Calculations on BaZn₂O₃ (space group Cmmm, no. 65) with GGA-PBEsol yield a cell volume (Z = 2) of 185.7 Å³.
Calculations on Ir₂NiCoAl₄ (space group Cmmm, no. 65) with AM05 yield a cell volume (16 atoms) of 199.0 Å³.
Calculations on Sc6Ru5Sn (space group Immm) with r²SCAN yield a cell volume of 411.7 Å³ and a number of formula units Z of 2.
Calculations on ZrSiO4 (space group I41/amd) with r²SCAN yield a cell volume of 262.8 Å³, a number of atoms in the cell of 24 and a volume per atom of 10.95 Å³.
With PET-OMat-S (machine-learned potential), we obtain for BaEr₂CoO₅ (space group Immm, no. 71) a cell volume of 249.0 Å³ and a number of atoms in the cell of 18.
Calculations on C21H17ClFN3O2 (space group P1) with r2SCAN+rVV10 yield a cell volume of 443.2 Å³ and a number of formula units Z of 1.
With r²SCAN, we obtain for NbW₄Cr₅ (space group P4/mmm, no. 123) a cell volume of 138.4 Å³, a number of formula units Z of 1 and a volume per atom of 13.84 Å³.
Calculations on Hf₂ZrTi₇Zn₁₀ (space group I4mm, no. 107) with PET-OMat-S (machine-learned potential) yield a cell volume (40 atoms) of 654.9 Å³ and a volume per atom of 16.37 Å³.
With GGA-PBE, we obtain for Fe3Co2Pd (space group P4/mmm) a cell volume (6 atoms) of 74.30 Å³ and a volume per atom of 12.38 Å³.
Calculations on B2 TiRh (space group Pm-3m) with r²SCAN yield a cell volume (2 atoms) of 29.63 Å³.
Calculations on Zn₃CdO₄ (space group P4̄3m, no. 215) with r²SCAN yield a cell volume of 102.4 Å³ and a number of atoms in the cell of 8.
Calculations on aluminum thiophosphate (space group P4̄2c, no. 112) with PBE+D3(BJ) yield a cell volume of 279.8 Å³, a number of formula units Z of 2 and a volume per atom of 23.31 Å³.
Calculations on AgCu₃Al₂ (space group P3m1, no. 156) with r2SCAN-L yield a cell volume of 83.79 Å³ and a number of formula units Z of 1.
With PBE+U, we obtain for Sr₃CoSb₂O₉ (space group Immm, no. 71) a cell volume of 798.0 Å³ and a number of formula units Z of 4.
With r2SCAN+rVV10, we obtain for TiVGe (space group P4/nmm, no. 129) a cell volume of 89.07 Å³ and a number of atoms in the cell of 6.
With r2SCAN+rVV10, we obtain for RbTlCdTe₃ (space group Cc, no. 9) a cell volume (96 atoms) of 3739 Å³.
With GGA-PBEsol, we obtain for Ti₂Pt₂SiGe (space group P4̄m2, no. 115) a cell volume (6 atoms) of 101.6 Å³.
Calculations on CaCeO₃ (space group Pnma, no. 62) with r²SCAN yield a cell volume (20 atoms) of 295.6 Å³.
With GGA-PBEsol, we obtain for Na2BiSbO6 (space group R3) a cell volume (hexagonal axes) of 372.2 Å³ and a number of atoms in the cell of 30.
Calculations on sodium aluminum hydride (space group I4̄, no. 82) with GGA-PBEsol yield a cell volume of 163.9 Å³ and a number of atoms in the cell of 12.
Calculations on B2 cobalt aluminide with r²SCAN yield a cell volume of 22.72 Å³, a number of formula units Z of 1 and a volume per atom of 11.36 Å³.
Calculations on RhZn₂Ga (space group P6₃/mmc, no. 194) with r2SCAN+D3(BJ) yield a cell volume of 118.8 Å³ and a number of formula units Z of 2.
With r²SCAN, we obtain for orthorhombic calcium hafnate a cell volume of 253.8 Å³, a number of atoms in the cell of 20 and a volume per atom of 12.69 Å³.
Calculations on CuGePSe (space group R3m, no. 160) with r²SCAN yield a cell volume (hexagonal axes) of 244.1 Å³ and a number of atoms in the cell of 12.
With r²SCAN, we obtain for KBaCu (space group P3̄m1, no. 164) a cell volume (6 atoms) of 288.1 Å³.
Calculations on BaMgHgCl₆ (space group P312, no. 149) with r2SCAN+rVV10 yield a cell volume of 255.3 Å³, a number of formula units Z of 1 and a volume per atom of 28.37 Å³.
Calculations on vanadium(V) oxide (space group P4₂/mbc, no. 135) with r2SCAN+rVV10 yield a cell volume of 772.2 Å³, a number of atoms in the cell of 56 and a volume per atom of 13.79 Å³.
Calculations on niobium arsenide (space group Pnma, no. 62) with GGA-PBEsol yield a cell volume of 139.4 Å³ and a number of atoms in the cell of 8.
With GGA-PBE, we obtain for Ru₅Ir (space group R32, no. 155) a cell volume (hexagonal axes) of 249.0 Å³ and a number of atoms in the cell of 18.
With r²SCAN, we obtain for Zr6Zn5Al (space group Immm) a cell volume (24 atoms) of 444.7 Å³ and a volume per atom of 18.53 Å³.
Calculations on Zr₃Al₃N (space group Fd3̄m, no. 227) with r²SCAN yield a cell volume of 1844 Å³, a number of formula units Z of 16 and a volume per atom of 16.46 Å³.
With CHGNet 0.3.0 (machine-learned potential), we obtain for ZnNi₂O₄ (space group Fd3̄m, no. 227) a cell volume of 577.3 Å³ and a number of formula units Z of 8.